DFT results

[r²SCAN] orthorhombic rubidium lead fluoride Rb2PbF4 (Pbam): hull distance = 20 meV/atom, E_coh per atom = 3.86 eV per atom, density ρ = 5.02 g/cm³, DFT+SOC formation energy = -2.686 eV per atom
[r2SCAN+rVV10] monoclinic potassium samarium bismuth selenide K2SmBiSe4 (P2/m) (remark: 4f levels left out): hull distance = 0.0 meV/atom, density ρ = 5.25 g/cm³, DFT+SOC formation energy = -1.453 eV per atom
[r2SCAN+rVV10] monoclinic C4H8Br2N4Zn (P2_1/c): hull distance = 197 meV/atom, E_coh per atom = 4.10 eV per atom, density ρ = 2.39 g/cm³
[r2SCAN+rVV10] C6H3ClF3NO (P21/c): hull distance = 199 meV/atom, E_coh per atom = 4.99 eV per atom, density ρ = 1.94 g/cm³